Task: estimate the r2SCAN+rVV10 result for tetragonal BiGa2Rh4SbTa4 (I-4, No. 82).
Answer: hole mass (harmonic mean over directions) 0.805 m_e

Q: What does MN15-L give for Ag2CdSiS4 (I-42m)?
A: The hole mass (harmonic mean over directions) is 0.982 m_e.

Task: estimate the r2SCAN meta-GGA result for monoclinic AsPSiZn (Cc, No. 9).
Answer: hole mass (harmonic mean over directions) 0.237 m_e, shear modulus (Hill average) 54.57 GPa, Young's modulus (Hill average) 135.1 GPa, Poisson's ratio (Hill average) 0.238 and longitudinal speed of sound in a polycrystal 6.210 km/s

Q: What does mBJ give for rhombohedral GaInO4Zn (R3m, No. 160) (+3% shear strain between [11-20] and [1-100]) (remark: doubtful)?
A: The hole mass (harmonic mean over directions) is 1.796 m_e.

Task: estimate the OFR2 result for orthorhombic Cd2MgSSe2 (Immm, No. 71).
Answer: hole mass (harmonic mean over directions) 0.499 m_e

Q: What does GGA-PBEsol give for tetragonal Al2GeSe (I-42d, No. 122) (-0.8% biaxial strain in the (001) plane)?
A: The hole mass (harmonic mean over directions) is 0.490 m_e, the energy relative to the unstrained cell is 0.926 meV/atom and the mean in-plane stress, positive in tension is -0.734 GPa.

Q: What does r2SCAN+D3(BJ) give for monoclinic KO5PZr (C2/c, No. 15) (remark: doubtful)?
A: The hole mass (harmonic mean over directions) is 0.829 m_e.

Task: estimate the GGA-PBEsol result for tetragonal MgSr4Te5 (I4/mmm, No. 139).
Answer: hole mass (harmonic mean over directions) 0.344 m_e

Q: What does r2SCAN+D3(BJ) give for triclinic C7H3ClN2O2 (P-1, No. 2) (+2.25% biaxial strain in the (001) plane)?
A: The hole mass (harmonic mean over directions) is 3.722 m_e, the energy relative to the unstrained cell is 0.594 meV/atom and the mean in-plane stress, positive in tension is 0.317 GPa.

Q: What does MS2 give for monoclinic ordered ZnS0.5Se0.5 (Cm, No. 8) (+0.5% uniaxial strain along [100])?
A: The hole mass (harmonic mean over directions) is 0.416 m_e.

Q: What does DFT-LDA give for 6H-SZn?
A: The hole mass (harmonic mean over directions) is 0.390 m_e.
Experiment gives SZn (phase not stated) a hole mass of 0.58 m_e (300 K, zincblende and wurtzite not distinguished).

Task: estimate the r2SCAN meta-GGA result for Ca4SnTe5 (I4/mmm).
Answer: hole mass (harmonic mean over directions) 0.105 m_e